Calculated properties

YMg2Ga (P4/mmm) by DFT-r2SCAN → density of states at the Fermi level 0.44 per eV per atom
SnBi2Sb (R-3m) by r²SCAN+rVV10 → C11 87.8 GPa, C12 31.7 GPa, C13 48.9 GPa, C33 70.9 GPa, C44 44.7 GPa, C14 23.6 GPa